When Cu$_\text{Mg}$ in Mg$_4$Se$_3$S in R3m, no. 160 is calculated with the study of a defect (r²SCAN+rVV10, along one configuration coordinate), the full width at half height of the defect luminescence band at 300 K is 0.33 eV and the defect Huang-Rhys factor S is 9.3.